| compound | symmetry | system | method | result | observed |
|---|---|---|---|---|---|
| β-ZrSi | Cmcm, no. 63 | +2.4% uniaxial strain along [010], other dimensions held | r²SCAN+SOC | calculated E<sub>gap</sub> 0.0 eV | unstrained ZrSi (phase not stated): band gap = 0 eV (metallic, no gap) |
| chalcopyrite BeGeAs<sub>2</sub> | - | - | an estimate of the branch point (r²SCAN+rVV10) | branch-point energy E<sub>BP</sub> above the valence-band edge 0.00 eV | - |
| In<sub>2</sub>YCsBr<sub>6</sub> | R3, no. 146 | on the lattice of CsLaIn2Br6 | r2SCAN | min. optical phonon freq. at Γ (imag. as negative) 29.42 cm-1 | - |
| α-FeSi<sub>2</sub> | - | -1% uniaxial strain along [001] | PET-OMat-S (machine-learned potential) | min. optical phonon freq. at Γ (imag. as negative) 216.8 cm-1 | - |
| Cr2TiS4 | C2/m | - | r2SCAN | root-mean-square displacement of Cr along one axis at 298 K 0.073 Å; root-mean-square displacement of Ti along one axis at 298 K 0.077 Å; root-mean-square displacement of S along one axis at 298 K 0.076 Å | - |
| Y2Te | Pnma | - | r²SCAN+rVV10 | worst-axis ρ<sub>0λ</sub> 42.7 ×10⁻¹⁶ Ω m²; transport spin polarization -13 % | - |
| Nb<sub>2</sub>LiKSe<sub>4</sub> | P-3m1, no. 164 | - | r²SCAN+rVV10 | magnetic moment per atom 0.0 μ_B/atom | - |
| ZnLuFrTe<sub>3</sub> | Cmcm, no. 63 | - | r²SCAN+rVV10 | heat of formation -1.2 eV per atom | - |